Simulation summary

Compound  Space group  Method  Remark  Result
Zr4Zn2O  C2/m  r2SCAN meta-GGA  -  M_tot 0.00 μB per formula unit
LaInAl  Pnma, #62  r2SCAN meta-GGA  -  net moment per formula unit 0.44 μB
CsEuAsS3  P21/c, #14  r2SCAN+rVV10  the magnetic order is undecided  net moment per formula unit 7.00 μB
YMoO4  C2/c, #15  HSE03  other calculations of this phase find no net moment  magnetic moment 1.00 μB/formula unit
TiVC2  Fd-3m, #227  r2SCAN meta-GGA  -  M_tot 0.00 μB per formula unit
Li7W5O16  P1, #1  r2SCAN+U  -  magnetic moment 0.00 μB/formula unit
V9InSn2  P42/mmc, #131  r2SCAN meta-GGA  -  net moment per formula unit 0.00 μB
Zr2Se3Br  P-3m1, #164  r2SCAN+rVV10  -  net magnetic moment per f.u. 0.00 Bohr magnetons
CoF2  P42/mnm, #136  r2SCAN0  in its own antiferromagnetic order  M_tot 0.00 μB per formula unit
Ti2TcCo  Fm-3m, #225  r2SCAN meta-GGA  -  total magnetic moment per formula unit 0.00 μB
TlPd2TiO5  P3m1, #156  r2SCAN meta-GGA  -  net moment per formula unit 0.00 μB
Y2CrSbO7  Imma  HSE06 hybrid DFT  the magnetic order is undecided  total spin moment 3.00 μB per formula unit
Nd3Rh3Si  Cmcm, #63  r2SCAN meta-GGA  4f moments left out  total spin moment 0.00 μB per formula unit
Sr2FeCuO6  R-3, #148  DFT (PBEsol)  another spin order may be lower  net magnetic moment per f.u. 3.39 Bohr magnetons
Ta2GaC MAX phase  P63/mmc, #194  r2SCAN meta-GGA  -  total magnetic moment 0.00 μB per formula unit
RhCo  Pm-3m, #221  DFT (PBE)  -  total spin moment 3.13 μB per formula unit
V6NiSb  Pm-3, #200  r2SCAN meta-GGA  -  net magnetic moment 3.85 μB per formula unit
YMg4Pd  Cmcm, #63  r2SCAN meta-GGA  -  magnetic moment 0.00 μB per formula unit
YMo2N3  P-62m, #189  r2SCAN meta-GGA  -  net magnetic moment 0.00 μB/formula unit
antifluorite Rb2O  Fm-3m, #225  r2SCAN meta-GGA  -  magnetic moment 0.00 μB/formula unit
elpasolite Cs2LiLuCl6  -  r2SCAN meta-GGA  -  magnetic moment 0.00 μB per formula unit
Mg3In2S6  C2, #5  r2SCAN meta-GGA  -  total magnetic moment 0.00 μB per formula unit
ScV3CoO8  Cc, #9  r2SCAN meta-GGA  another spin order may be lower  net moment 1.00 μB/formula unit
CrTiIrO6  P42nm  r2SCAN+U  -  magnetic moment 1.00 μB/formula unit
TiVO3  R-3, #148  r2SCAN+U  -  total magnetic moment 0.00 μB per formula unit
Sr4CoNbO8  Cmmm  r2SCAN meta-GGA  -  magnetic moment per formula unit 0.00 μB
La12UIr5O36  P-1, #2  r2SCAN meta-GGA  -  magnetic moment per formula unit 3.00 μB
CdMnTe2  Cm  vdW-DF2  -  net magnetic moment 0.00 μB/formula unit
YCo2Ge2  I4/mmm, #139  DFT (PBE)  -  total magnetic moment 0.00 μB/formula unit
Ca2Ta8C9  R-3m, #166  revTPSS  -  total magnetic moment 0.00 μB per formula unit
Tb2InGe2  P4/mbm, #127  r2SCAN meta-GGA  4f moments left out  net magnetic moment 0.00 μB per formula unit
half-Heusler ErPtBi  -  r2SCAN meta-GGA  another spin order may be lower  total spin moment per formula unit 2.91 μB